CaF2-type PtAl<sub>2</sub>; LDA; lowest Γ-point phonon frequency excluding acoustic modes (imaginary reported as negative): 241.9 cm^-1
CsGeO4V [No. 156]; r²SCAN+rVV10; density ρ: 3.82 g/cc; cohesive energy: 5.26 eV/atom
CaZn2N2 [P-3m1]; revTPSS; CBM effective mass: 0.10 m_0
ScTiAs<sub>2</sub> [R-3m]; r2SCAN; magnetic moment per atom: 0.10 μB/atom
+0.5% strained surface of H<sub>3</sub>C–Si–CH<sub>2</sub>–Si–CH<sub>3</sub> dimers; VASP (PBE, half hole); Si(2p) core-electron binding energy shift at the left atom: 0.49 eV; Si 2p chemical shift for the right-hand atom: 0.49 eV
Ir3Rh [Pm-3m]; PBEsol; density of states within about 0.4 eV of the Fermi energy: 1.054 states/eV per atom; shear modulus (VRH average): 225.0 GPa; E<sub>Hill</sub>: 560.9 GPa; ω<sub>max</sub>(Γ) of the simulation cell: 215.7 cm^-1; enthalpy of mixing ΔH<sub>mix</sub> with respect to pure Fm-3m iridium and Fm-3m rhodium: -13.75 meV per atom; VRH Poisson's ratio: 0.246
fcc Ir, +1.5% biaxial strain in the (001) plane; optB86b-vdW; basal-plane resistivity scaling figure of merit (ρ<sub>0λ</sub>): 3.681 10⁻¹⁶ Ω m²; ρ × λ parallel to the c axis: 3.924 10⁻¹⁶ Ω m²; E<sub>strain</sub>: 12.61 meV per atom; ⟨σ<sub>∥</sub>⟩ (tension positive): 9.169 GPa
GaAl<sub>2</sub>NP<sub>2</sub> [P3m1], -0.75% biaxial strain in the (0001) plane; PBEsol; atomic volume: 16.7 A^3/atom
P<sub>3</sub>O<sub>4</sub>F<sub>5</sub> [Cm]; r²SCAN+D4; ΔE<sub>f</sub>: -2.39 eV/atom
ScZrGa<sub>2</sub> [I4<sub>1</sub>md]; PBE; density ρ: 5.80 g/cc; energy relative to competing phases: 24 meV per atom; cohesive energy: 4.49 eV/atom; DOS at E<sub>F</sub>: 0.96 per eV per atom
Sr8Cu3In4N5 [Immm]; PBE; density ρ: 5.16 g/cc; energy relative to competing phases: -18 meV per atom; cohesive energy: 3.45 eV/atom; DOS at E<sub>F</sub>: 0.19 per eV per atom [lab value: density = 5.26 g/cm³ (orthorhombic, single crystal, calculated from X-ray cell)]
Ho<sub>2</sub>MgSi<sub>2</sub> [P4/mbm]; r2SCAN (remark: 4f moments left out); magnetic moment per atom: 0.00 μB/atom
Zr<sub>3</sub>TiC<sub>4</sub> [Pm-3m]; WC (remark: doubtful: it includes the strain energy of another functional's geometry); E<sub>mix</sub> (ref. ZrC and TiC, both Fm-3m): 69.17 meV per atom
SrNiH<sub>3</sub> [Pm-3m]; r2SCAN; density ρ: 5.08 g/cc; energy relative to competing phases: 27 meV per atom; cohesive energy: 3.15 eV/atom; DOS at E<sub>F</sub>: 0.18 per eV per atom
SnZnTe<sub>2</sub> [R3m], nanosheet, 2 layers; MACE-MPA-0+D3(BJ) (machine-learned potential); energy of cleavage: 0.38 J m⁻²
Na2La2Ti3O10 [I4/mmm]; PBE; magnetic moment per atom: 0.00 μB/atom